DFT results

With DFT-r2SCAN, we obtain for NdNiP (P63/mmc) a root mean square Fermi speed of 0.32 ×10⁶ m/s, a coupling weighted logarithmic mean phonon energy of 17 meV, a coupling weighted root mean square phonon energy of 21 meV, a lambda times mean square phonon energy of 190 meV², a phonon energy below which half of lambda lies of 16 meV and a highest phonon energy of 43 meV.
Calculations on Ta$_3$B$_4$ (Immm) with DFT-r2SCAN yield a root mean square Fermi speed of 0.78 ×10⁶ m/s, a coupling weighted logarithmic mean phonon energy of 30 meV, a coupling weighted root mean square phonon energy of 46 meV, a lambda times mean square phonon energy of 780 meV², a phonon energy below which half of lambda lies of 22 meV and a highest phonon energy of 98 meV.
With DFT-r2SCAN, we obtain for SnNb$_3$S$_6$ (P6$_3$22) a root mean square Fermi speed of 0.38 ×10⁶ m/s, a coupling weighted logarithmic mean phonon energy of 21 meV, a coupling weighted root mean square phonon energy of 25 meV, a lambda times mean square phonon energy of 240 meV², a phonon energy below which half of lambda lies of 20 meV and a highest phonon energy of 50 meV.
Calculations on WMo3 (P2/m) with DFT-r2SCAN yield a root mean square Fermi speed of 0.89 ×10⁶ m/s, a coupling weighted logarithmic mean phonon energy of 22 meV, a coupling weighted root mean square phonon energy of 24 meV, a lambda times mean square phonon energy of 210 meV², a phonon energy below which half of lambda lies of 23 meV and a highest phonon energy of 34 meV.
With PBEsol + spin-orbit coupling, we obtain for D019 MoIr$_3$ a root mean square Fermi speed of 0.49 ×10⁶ m/s, a coupling weighted logarithmic mean phonon energy of 19 meV, a coupling weighted root mean square phonon energy of 20 meV, a lambda times mean square phonon energy of 150 meV², a phonon energy below which half of lambda lies of 19 meV and a highest phonon energy of 32 meV.
Calculations on ScNi$_4$Sn (F$\bar{4}$3m) with PBEsol + spin-orbit coupling yield a root mean square Fermi speed of 0.25 ×10⁶ m/s, a coupling weighted logarithmic mean phonon energy of 13 meV, a coupling weighted root mean square phonon energy of 18 meV, a lambda times mean square phonon energy of 120 meV², a phonon energy below which half of lambda lies of 11 meV and a highest phonon energy of 44 meV.
Calculations on B2 ScRu (Pm-3m) with DFT-r2SCAN yield a root mean square Fermi speed of 0.71 ×10⁶ m/s, a coupling weighted logarithmic mean phonon energy of 18 meV, a coupling weighted root mean square phonon energy of 20 meV, a lambda times mean square phonon energy of 150 meV², a phonon energy below which half of lambda lies of 17 meV and a highest phonon energy of 38 meV.
With DFT-r2SCAN, we obtain for Pd6AlSe2 (I4mm) a root mean square Fermi speed of 0.36 ×10⁶ m/s, a coupling weighted logarithmic mean phonon energy of 8.9 meV, a coupling weighted root mean square phonon energy of 12 meV, a lambda times mean square phonon energy of 72 meV², a phonon energy below which half of lambda lies of 8.2 meV and a highest phonon energy of 34 meV.
With DFT-r2SCAN, we obtain for BaMg$_2$Ge$_2$ (I4/mmm) a root mean square Fermi speed of 0.47 ×10⁶ m/s, a states of both spins at Fermi level of 0.16 per eV per atom, an electron phonon coupling lambda of 0.22, a transport electron phonon coupling of 0.22, a phonon energy below which half of the transport coupling lies of 11 meV and a phonon energy below which half of the resistivity at 77 K lies of 10 meV.